FrCdCl3 (space group Pm-3m) by PET-MAD-S 1.6+D3(BJ) (machine-learned potential) => shear modulus (VRH average) 19.10 GPa, Hill-averaged Young's modulus 49.38 GPa, elastic modulus C<sub>11</sub> 72.90 GPa, elastic modulus C<sub>12</sub> 23.08 GPa, elastic modulus C<sub>44</sub> 15.98 GPa, Poisson's ratio from the Hill-averaged bulk and shear moduli 0.293
cubic Ti<sub>8</sub>CN<sub>7</sub> (space group Fm-3m), neutral N vacancy, N-rich growth, Wyckoff site 4b at x = 0.5, y = 0.5, z = 0.5 by DFT-r2SCAN => E<sub>form</sub> 2.6 eV
orthorhombic Al<sub>5</sub>AgNiLa (space group Imm2) by DFT-r2SCAN => elastic stiffness C11 171 GPa, elastic stiffness C12 67.6 GPa, elastic stiffness C13 45.1 GPa, elastic stiffness C22 173 GPa, elastic stiffness C23 60.2 GPa, elastic stiffness C33 174 GPa
orthorhombic AlAg<sub>7</sub> (space group Fmmm) by r2SCAN+SOC => atomic volume 17 Å^3/atom
tetragonal CeCaLi<sub>2</sub>F<sub>8</sub> (space group I-4) by DFT-r2SCAN => elastic stiffness C16 10.7 GPa
hexagonal hafnium tribromide (space group P6<sub>3</sub>/mcm) by r2SCAN+rVV10 => atomic volume 30 Å^3/atom
rhombohedral AuTa<sub>14</sub>S<sub>2</sub> (space group R-3) by DFT-r2SCAN => bare intraband plasma frequency ħω_p 2.06 eV, minimum Drude plasma frequency over polarization directions 1.97 eV, first (lowest) plasmon energy 22.15 eV, solar absorptance of an opaque sample 41 %, visible transmittance T<sub>vis</sub> at a film thickness of 10 nm 18 %, hyperbolic window width 0.00 eV
Ruddlesden-Popper Zr<sub>2</sub>Ba<sub>3</sub>S<sub>7</sub> (space group I4/mmm), electrons by r2SCAN with spin–orbit coupling (remark: The undoped crystal's own electrons and holes change the coefficient by 10 μV/K or more up to 10¹⁸ per cm³ at 900 K, and the second set's often at heavier doping and lower temperature too. Those values hang on the gap, and on giving electrons and holes the same relaxation time. r2SCAN usually makes a gap too narrow. HSE06 gives these bands a gap of 1.24 eV) => S at carrier concentration 1e+18 cm⁻³ and T = 900 K -426 uV/K, S at carrier concentration 1e+19 cm⁻³ and T = 900 K -358 uV/K, S at carrier concentration 1e+20 cm⁻³ and T = 900 K -171 uV/K
Sr2MgNiIn6 (space group P-3m1) by DFT-PBEsol => atomic volume 26 Å^3/atom
hexagonal InRhDy (space group P-62m) by r2SCAN+rVV10 => modulus of rigidity 34 GPa, Young modulus 93 GPa
Ti4Cr (space group I4/m), on the lattice of V4Cr by DFT (LDA) => DOS near E<sub>F</sub> (about ±0.2 eV) 1.197 states/eV per atom
monoclinic In<sub>2</sub>Ca<sub>3</sub>Si<sub>4</sub> (space group C2/m) by DFT-r2SCAN => Ca-3d N(E<sub>F</sub>) per eV per Ca atom 0.14, In-5s N(E<sub>F</sub>) per eV per In atom 0.050, In-5p N(E<sub>F</sub>) per eV per In atom 0.062, Si-3p N(E<sub>F</sub>) per eV per Si atom 0.17